## Mn6S4SeTe (space group #8), +1.5% uniaxial strain along [001], other dimensions held
PBEsol+DMFT results
remark: not the ground state
largest long-lived d-shell local moment in the paramagnetic state: 4.829 Bohr magnetons
maximum equal-time d-shell moment: 4.846 Bohr magnetons